We ran rev-vdW-DF2 on K2Sb2Te3 (R-3m) and found that its cell volume per atom is 41.2 Å³ per atom.
When BiScIrO6 (P321) is calculated with r²SCAN+rVV10, the cell volume per atom is 12.7 Å³ per atom.